At the r2SCAN+rVV10 level, HgNbTe2 (space group P-6m2) (remark: the magnetic order is undecided) shows a net moment of 0.00 μB/formula unit.

According to r2SCAN+rVV10, CaPb3Te4 (space group R-3m) has a net moment of 0.00 μB/formula unit.

At the DFT-r2SCAN level, CoIrZn2 (space group I4/mmm) shows a net moment of 0.00 μB/formula unit.

According to LAK, BaMn3O9Sr2 (space group P-3m1) (remark: not the ground state) has a net moment of 9.16 μB/formula unit.

At the DFT-r2SCAN level, Al2GeNaRbSi (space group P4/nmm) shows a net moment of 0.00 μB/formula unit.

According to DFT-r2SCAN, GeScZn (space group P63/mmc) has a net moment of 0.00 μB/formula unit.

At the DFT-r2SCAN level, KNaRh2O4 (space group P2/m) shows a net moment of 0.00 μB/formula unit.

According to DFT-PBE, CoCuPt (space group F-43m) (remark: another spin order may be lower) has a net moment of 2.27 μB/formula unit.

According to DFT-r2SCAN, F6HfV (space group Fm-3m) has a net moment of 0.00 μB/formula unit.

According to DFT-PBEsol, CrMn2Ni3P3 (space group Amm2) (remark: another spin order may be lower) has a net moment of 6.61 μB/formula unit.

At the r2SCAN+rVV10 level, Sc2SnF8 (space group Immm) shows a net moment of 0.00 μB/formula unit.

At the r2SCAN+rVV10 level, GeNiZr (space group Pnma) shows a net moment of 0.00 μB/formula unit.